{"compound": "C6H5NO5S", "space_group": "P-1", "method": "r2SCAN+rVV10", "elastic stiffness C44 [GPa]": 7.0, "elastic stiffness C55 [GPa]": 18.1, "elastic stiffness C66 [GPa]": 18.7, "elastic stiffness C14 [GPa]": 1.0, "elastic stiffness C15 [GPa]": 13.1, "elastic stiffness C16 [GPa]": -3.6}
{"compound": "C8H18Br4Si2", "space_group": "P-1", "method": "r2SCAN+rVV10", "elastic stiffness C45 [GPa]": -0.1, "elastic stiffness C46 [GPa]": -0.1, "elastic stiffness C56 [GPa]": -0.3}
{"compound": "Rh4PtIn5", "space_group": "P4/mmm", "method": "r²SCAN", "elastic stiffness C11 [GPa]": 217, "elastic stiffness C12 [GPa]": 131, "elastic stiffness C13 [GPa]": 161, "elastic stiffness C33 [GPa]": 188, "elastic stiffness C44 [GPa]": 77.9, "elastic stiffness C66 [GPa]": 72.4}
{"compound": "InLa5Te8", "space_group": "I-4", "method": "r2SCAN+rVV10", "elastic stiffness C11 [GPa]": 96.8, "elastic stiffness C12 [GPa]": 24.1, "elastic stiffness C13 [GPa]": 27.0, "elastic stiffness C33 [GPa]": 102, "elastic stiffness C44 [GPa]": 22.2, "elastic stiffness C66 [GPa]": 18.7}
{"compound": "ScAgTe2", "space_group": "P-421m", "method": "r2SCAN+rVV10", "elastic stiffness C11 [GPa]": 77.0, "elastic stiffness C12 [GPa]": 38.4, "elastic stiffness C13 [GPa]": 46.7, "elastic stiffness C33 [GPa]": 72.9, "elastic stiffness C44 [GPa]": 31.9, "elastic stiffness C66 [GPa]": 37.4}
{"compound": "Ni2ZrSi2", "space_group": "I4/mmm", "method": "r²SCAN", "elastic stiffness C11 [GPa]": 282, "elastic stiffness C12 [GPa]": 108, "elastic stiffness C13 [GPa]": 148, "elastic stiffness C33 [GPa]": 293, "elastic stiffness C44 [GPa]": 106, "elastic stiffness C66 [GPa]": 93.4}
{"compound": "GaPSe3S", "space_group": "P1", "method": "r2SCAN+rVV10", "elastic stiffness C44 [GPa]": 29.7, "elastic stiffness C55 [GPa]": 31.1, "elastic stiffness C66 [GPa]": 15.9, "elastic stiffness C14 [GPa]": 1.6, "elastic stiffness C15 [GPa]": -3.4, "elastic stiffness C16 [GPa]": -0.8}
{"compound": "CuNi4Ba2Si4", "space_group": "C2/m", "method": "r²SCAN", "elastic stiffness C46 [GPa]": -12.2}
{"compound": "AlZn6AgBa2", "space_group": "C2/m", "method": "r²SCAN", "elastic stiffness C46 [GPa]": -7.5}
{"compound": "BiSc3Te2", "space_group": "Immm", "method": "r2SCAN+rVV10", "elastic stiffness C11 [GPa]": 114, "elastic stiffness C12 [GPa]": 20.2, "elastic stiffness C13 [GPa]": 70.1, "elastic stiffness C22 [GPa]": 166, "elastic stiffness C23 [GPa]": 19.7, "elastic stiffness C33 [GPa]": 114}
{"compound": "SnFe3Mg2", "space_group": "R-3m", "method": "r²SCAN", "elastic stiffness C11 [GPa]": 157, "elastic stiffness C12 [GPa]": 53.4, "elastic stiffness C13 [GPa]": 54.1, "elastic stiffness C33 [GPa]": 173, "elastic stiffness C44 [GPa]": 52.1, "elastic stiffness C14 [GPa]": 7.8}
{"compound": "C9H10Br3NO", "space_group": "P-1", "method": "r2SCAN+rVV10", "elastic stiffness C44 [GPa]": 8.0, "elastic stiffness C55 [GPa]": 11.2, "elastic stiffness C66 [GPa]": 7.5, "elastic stiffness C14 [GPa]": -1.2, "elastic stiffness C15 [GPa]": -2.7, "elastic stiffness C16 [GPa]": 0.8}